Sr$_3$Bi$_2$ intermetallic (P-3m1) by r²SCAN -> energy relative to the R-3 structure 23.13 meV/atom